First-principles data

Task: estimate the EAM (force field) result for fcc Pt.
Answer: volume of the unit cell 60.24 Å³ and number of atoms in the cell 4

Task: estimate the SevenNet-l3i5 (machine-learned potential) result for Mg3Y3RhPd2 (P-62m, No. 189).
Answer: cell volume V (9 atoms) 195.5 Å³